{"formula": "Zr3Cu4Si2/AlGaAs2 (001) metal-semiconductor junction", "xc": "r²SCAN", "specific interface energy γi [J/m2]": 0.58}
{"formula": "TiGe2/CdSe (000-1) metal-semiconductor junction", "xc": "r²SCAN", "specific interface energy γi [J/m2]": 0.55}
{"formula": "Zr2Si/AlSb (001) metal-semiconductor junction", "xc": "r²SCAN", "specific interface energy γi [J/m2]": 0.64}
{"formula": "C49-TiSi2/Si (001) metal-semiconductor junction, with Zn segregated at the interface", "xc": "r²SCAN", "specific interface energy γi [J/m2]": 1.58}
{"formula": "VSi2/H-terminated diamond (110) metal-semiconductor junction", "xc": "r²SCAN", "specific interface energy γi [J/m2]": 1.45}
{"formula": "VNi2 on BP(001)", "xc": "r²SCAN", "specific interface energy γi [J/m2]": 1.30}
{"formula": "RhPb2/4H-SiC (0001) metal-semiconductor junction", "xc": "r²SCAN", "specific interface energy γi [J/m2]": 1.14}
{"formula": "Au2Ga on AlGaAs2(001)", "xc": "r²SCAN", "specific interface energy γi [J/m2]": 0.46}